DFT results

We ran r²SCAN+U on VNaH₃BP₂O₁₀ [C2/c] and found that its electron mass (at 6° from c) is 35 m_e and its electron mass (along b) is 42 m_e.
We ran r²SCAN+rVV10 on Ag₃Pr₂CsTe₅ [Cmcm] and found that its electron mass (along a) is 0.24 m_e, its electron mass (along b) is 1.1 m_e and its electron mass (along c) is 1.2 m_e.
We ran r²SCAN+U on Ni₂HTeO₆ [P1] and found that its electron mass (at 3° from c) is 4.2 m_e, its electron mass (at 4° from a) is 5.4 m_e and its electron mass (at 3° from the normal to the ac plane) is 46 m_e.
We ran r²SCAN on Cu₂SrGeS₄ [C2] and found that its electron mass (at 15° from the normal to the ab plane) is 0.44 m_e, its electron mass (along b) is 0.48 m_e and its electron mass (at 15° from a) is 0.66 m_e.
We ran r²SCAN on CrKRbO₄ [P2₁/m] and found that its electron mass (along b) is 6.9 m_e, its electron mass (along a) is 8.9 m_e and its electron mass (normal to the ab plane) is 22 m_e.
We ran r²SCAN on ZrCuNaSe₂S [C2/m] and found that its electron mass (along b) is 0.29 m_e, its electron mass (at 7° from the normal to the bc plane) is 6.1 m_e and its electron mass (at 7° from c) is 20 m_e.
When C₁₀H₁₀BiBr₅N₂ [P1̄] is calculated with r²SCAN+rVV10, the electron mass (at 12° from [1−11]) is 5.6 m_e, the electron mass (at 20° from a) is 6.4 m_e and the electron mass (at 10° from [111]) is 16 m_e.
We ran r²SCAN on Sr3HfTi2O9 [P-3m1] and found that its electron mass (in the ab plane) is 0.77 m_e and its electron mass (along c) is 0.78 m_e.
We ran r²SCAN on α-W₂La₂O₉ and found that its electron mass (at 22° from the normal to the ab plane) is 3.0 m_e, its electron mass (at 15° from b) is 5.3 m_e and its electron mass (at 24° from a) is 15 m_e.
We ran r²SCAN on ThFr₂F₆ [P6̄2m] and found that its electron mass (in the ab plane) is 0.92 m_e and its electron mass (along c) is 0.48 m_e.
When SbOF₃ [Cmcm] is calculated with r²SCAN+rVV10, the electron mass (along b) is 0.45 m_e, the electron mass (along c) is 0.45 m_e and the electron mass (along a) is 0.95 m_e.
When BiNb₃P₆O₂₄ [R3] is calculated with r²SCAN, the electron mass (in the ab plane) is 6.5 m_e and the electron mass (along c) is 9.6 m_e.
We ran r²SCAN on Sc₂Ba₂O₅ [Ima2] and found that its electron mass (along c) is 0.72 m_e, its electron mass (along b) is 0.89 m_e and its electron mass (along a) is 0.89 m_e.
When FeGdRbO₃ [P2₁/m] is calculated with r²SCAN+U, the electron mass (along b) is 0.54 m_e, the electron mass (at 27° from [101]) is 0.64 m_e and the electron mass (at 7° from [10−1]) is 0.66 m_e.
We ran r²SCAN+rVV10 on VOF₃ [P2₁/c] and found that its electron mass (at 16° from c) is 15 m_e, its electron mass (along b) is 25 m_e and its electron mass (at 16° from the normal to the bc plane) is 37 m_e.
When BeCdSe₂ [I4̄2d] is calculated with r²SCAN, the electron mass (in the ab plane) is 0.19 m_e and the electron mass (along c) is 0.22 m_e.
When OsTl₃K₃O₈ [C2/m] is calculated with r²SCAN, the electron mass (along b) is 0.77 m_e, the electron mass (along c) is 3.2 m_e and the electron mass (normal to the bc plane) is 35 m_e.
When FrAs₄O₆Cl [P6/mmm] is calculated with r²SCAN+rVV10, the electron mass (in the ab plane) is 0.39 m_e and the electron mass (along c) is 1.2 m_e.
We ran r²SCAN+rVV10 on Np₃TlRb₃S₈ [R3̄m] and found that its electron mass (in the ab plane) is 13 m_e.
When NaHgAuS2 [Pccm] is calculated with r²SCAN+rVV10, the electron mass (along c) is 0.36 m_e, the electron mass (along b) is 0.38 m_e and the electron mass (along a) is 1.1 m_e.
We ran r²SCAN+rVV10 on C₅H₈ClNO₃ [P2₁2₁2₁] and found that its electron mass (along a) is 1.9 m_e and its electron mass (along c) is 6.6 m_e.
When K3HoY2Se6 [C2/m] is calculated with r²SCAN+rVV10, the electron mass (along a) is 0.47 m_e, the electron mass (along b) is 0.47 m_e and the electron mass (normal to the ab plane) is 0.73 m_e.
When TlK₂Rb₃F₆ [C2/m] is calculated with r²SCAN, the electron mass (along b) is 0.41 m_e, the electron mass (along c) is 2.3 m_e and the electron mass (normal to the bc plane) is 24 m_e.
We ran r²SCAN on La₃As₂O₇Br [P4₂/mnm] and found that its electron mass (in the ab plane) is 1.0 m_e and its electron mass (along c) is 1.2 m_e.
When SnCrLaO₆ [P3̄1c] is calculated with r²SCAN+U, the electron mass (in the ab plane) is 4.2 m_e and the electron mass (along c) is 3.8 m_e.
When InRhO3 [Pnma] is calculated with r²SCAN, the electron mass (along b) is 0.51 m_e, the electron mass (along c) is 0.78 m_e and the electron mass (along a) is 0.86 m_e.
We ran r²SCAN+rVV10 on CsPuGeTe3 [P21/m] and found that its electron mass (along b) is 0.31 m_e, its electron mass (at 6° from a) is 3.1 m_e and its electron mass (at 6° from the normal to the ab plane) is 22 m_e.
We ran r²SCAN+rVV10 on AgYSrTe₃ [Cmcm] and found that its electron mass (along a) is 0.33 m_e, its electron mass (along b) is 1.1 m_e and its electron mass (along c) is 1.3 m_e.
When GdAu2(SO4)4 [C2/m] is calculated with r²SCAN, the electron mass (along b) is 3.0 m_e and the electron mass (at 3° from c) is 9.1 m_e.
We ran r²SCAN+rVV10 on HgGeI₂ [R3m] and found that its electron mass (in the ab plane) is 0.25 m_e and its electron mass (along c) is 0.72 m_e.
When In₂FeSbO₇ [Imma] is calculated with r²SCAN+U, the electron mass (along a) is 0.26 m_e, the electron mass (along b) is 0.27 m_e and the electron mass (along c) is 0.27 m_e.
We ran r²SCAN on Tm₂Si₂O₇ [C2/m] and found that its electron mass (at 31° from a) is 0.48 m_e, its electron mass (at 31° from the normal to the ab plane) is 0.51 m_e and its electron mass (along b) is 0.53 m_e.